Computed values

cubic Ir4BeAl3 [Im-3m, #229] was studied in PBEsol, where its magnetic moment equals 0.00 μB per formula unit.
orthorhombic CeBC [Cmcm, #63] was studied in r2SCAN, where its magnetic moment equals 0.00 μB per formula unit.